First-principles data

With r2SCAN+rVV10, we obtain for SrLa4As5 in No. 71 a C11 of 103 GPa, a C12 of 28.0 GPa, a C13 of 62.1 GPa, a C22 of 138 GPa, a C23 of 28.3 GPa and a C33 of 101 GPa. Calculations on K2Cr3Cl2F6 in No. 14 with r2SCAN+U yield a C11 of 51.9 GPa, a C12 of 28.6 GPa, a C13 of 39.0 GPa, a C22 of 65.9 GPa, a C23 of 26.4 GPa and a C33 of 68.0 GPa. With r²SCAN, we obtain for Sc2HfRh3 in No. 65 a C11 of 215 GPa, a C12 of 93.2 GPa, a C13 of 157 GPa, a C22 of 210 GPa, a C23 of 159 GPa and a C33 of 179 GPa. Calculations on Th3Sb4 in No. 220 with r2SCAN+rVV10 yield a C11 of 155 GPa, a C12 of 49.7 GPa and a C44 of 43.2 GPa. With r2SCAN+rVV10, we obtain for LaHBr2 in P63/mmc a C11 of 84.4 GPa, a C12 of 20.8 GPa, a C13 of 8.3 GPa, a C33 of 26.4 GPa and a C44 of 7.3 GPa. With r²SCAN, we obtain for EuMgH4 in No. 36 a C11 of 103 GPa, a C12 of 16.6 GPa, a C13 of 43.9 GPa, a C22 of 68.5 GPa, a C23 of 23.2 GPa and a C33 of 59.0 GPa. With r2SCAN+rVV10, we obtain for Eu3GaP3 in Cmce a C11 of 111 GPa, a C12 of 32.4 GPa, a C13 of 23.5 GPa, a C22 of 104 GPa, a C23 of 35.1 GPa and a C33 of 123 GPa. Calculations on Na2GeSe3 in No. 14 with r2SCAN+rVV10 yield a C44 of 11.5 GPa, a C55 of 10.7 GPa, a C66 of 6.3 GPa, a C15 of 3.1 GPa, a C25 of -2.7 GPa and a C35 of -7.0 GPa.